Computed values

- Na2LiScCl6 (#146): r2SCAN meta-GGA average net Bader charge per Na atom 0.89 e, average net Bader charge per Li atom 0.92 e, average net Bader charge per Sc atom 2.03 e, average net Bader charge per Cl atom -0.79 e
- SrV6O11 (#9): r2SCAN+U average net Bader charge per Sr atom 1.66 e, average net Bader charge per V atom 2.03 e, average net Bader charge per O atom -1.26 e
- Mg5In (#65): r2SCAN meta-GGA average net Bader charge per Mg atom 0.68 e, average net Bader charge per In atom -3.39 e
- YPdAgAu (#216): r2SCAN meta-GGA average net Bader charge per Y atom 1.81 e, average net Bader charge per Pd atom -0.74 e, average net Bader charge per Ag atom -0.12 e, average net Bader charge per Au atom -0.95 e
- BaNdGaO4 (#19): r2SCAN meta-GGA average net Bader charge per Ba atom 1.55 e, average net Bader charge per Nd atom 2.21 e, average net Bader charge per Ga atom 1.84 e, average net Bader charge per O atom -1.40 e
- Ta8NbW2 (#12): r2SCAN meta-GGA average net Bader charge per Ta atom 0.20 e, average net Bader charge per Nb atom 0.17 e, average net Bader charge per W atom -0.90 e
- PtCr2O6 (Pnnm): r2SCAN+U average net Bader charge per Pt atom 1.74 e, average net Bader charge per Cr atom 2.05 e, average net Bader charge per O atom -0.97 e
- La6P5Se (#12): r2SCAN+rVV10 average net Bader charge per La atom 1.69 e, average net Bader charge per P atom -1.76 e, average net Bader charge per Se atom -1.37 e
- Mg2CoNi2Zn5 (#127): r2SCAN meta-GGA average net Bader charge per Mg atom 1.58 e, average net Bader charge per Co atom -0.08 e, average net Bader charge per Ni atom -0.95 e, average net Bader charge per Zn atom -0.24 e
- CaPbHgCl6 (P-31c): r2SCAN+rVV10 average net Bader charge per Ca atom 1.60 e, average net Bader charge per Pb atom 1.38 e, average net Bader charge per Hg atom 0.97 e, average net Bader charge per Cl atom -0.66 e
- FeI2F2 (#65): r2SCAN+U+rVV10 average net Bader charge per Fe atom 1.61 e, average net Bader charge per I atom -0.07 e, average net Bader charge per F atom -0.73 e
- SrY2PtO6 (#14): r2SCAN meta-GGA average net Bader charge per Sr atom 1.58 e, average net Bader charge per Y atom 2.22 e, average net Bader charge per Pt atom 1.57 e, average net Bader charge per O atom -1.27 e
- B1 HfN: r2SCAN meta-GGA average net Bader charge per Hf atom 2.03 e, average net Bader charge per N atom -2.03 e
- CaScAu4 (#123): r2SCAN meta-GGA average net Bader charge per Ca atom 1.38 e, average net Bader charge per Sc atom 1.71 e, average net Bader charge per Au atom -0.77 e
- Ni2FeSe4 (C2/m): r2SCAN meta-GGA average net Bader charge per Ni atom 0.58 e, average net Bader charge per Fe atom 1.01 e, average net Bader charge per Se atom -0.54 e
- YPt6Cu (#123): r2SCAN meta-GGA average net Bader charge per Y atom 1.80 e, average net Bader charge per Pt atom -0.38 e, average net Bader charge per Cu atom 0.49 e
- Co3Ge (#194): r2SCAN meta-GGA average net Bader charge per Co atom 0.02 e, average net Bader charge per Ge atom -0.06 e
- SrPd2Cu3 (#191): r2SCAN meta-GGA average net Bader charge per Sr atom 1.37 e, average net Bader charge per Pd atom -0.58 e, average net Bader charge per Cu atom -0.07 e
- C12H16N2O4 (#2): r2SCAN+rVV10 average net Bader charge per C atom 0.27 e, average net Bader charge per H atom 0.07 e, average net Bader charge per O atom -0.84 e, average net Bader charge per N atom -0.52 e
- NiVF6 (#2): r2SCAN+U average net Bader charge per Ni atom 1.56 e, average net Bader charge per V atom 2.46 e, average net Bader charge per F atom -0.67 e
- Rb4CeY3Te8 (#166): r2SCAN+rVV10 average net Bader charge per Rb atom 0.78 e, average net Bader charge per Ce atom 1.71 e, average net Bader charge per Y atom 1.89 e, average net Bader charge per Te atom -1.31 e
- MnAl2I2Cl6 (C2/m): r2SCAN+U+rVV10 average net Bader charge per Mn atom 1.39 e, average net Bader charge per Al atom 2.40 e, average net Bader charge per I atom -0.68 e, average net Bader charge per Cl atom -0.81 e
- LaCo5Ga7 (Imm2): r2SCAN meta-GGA average net Bader charge per La atom 1.39 e, average net Bader charge per Co atom -0.19 e, average net Bader charge per Ga atom -0.06 e
- CsRhH4 (#15): r2SCAN meta-GGA average net Bader charge per Cs atom 0.83 e, average net Bader charge per Rh atom 0.27 e, average net Bader charge per H atom -0.28 e